Q: What does r²SCAN give for monoclinic Cu2Pt4Rh3 [C2/m, no. 12]?
A: The plasma frequency is 3.68 eV, the rms Fermi velocity is 2.52 ×10⁵ m/s, the resistivity times mean free path is 10.7 ×10⁻¹⁶ Ω m², the lowest plasma frequency is 2.75 eV, the highest plasma frequency is 4.30 eV and the resistivity times mean free path along best axis is 8.80 ×10⁻¹⁶ Ω m².

Q: What does r²SCAN give for triclinic La2MgO12Ru3Sr2 [P1, no. 1]?
A: The plasma frequency is 0.36 eV, the rms Fermi velocity is 1.29 ×10⁵ m/s, the resistivity times mean free path is 558 ×10⁻¹⁶ Ω m², the lowest plasma frequency is 0.17 eV, the highest plasma frequency is 0.56 eV and the resistivity times mean free path along best axis is 241 ×10⁻¹⁶ Ω m².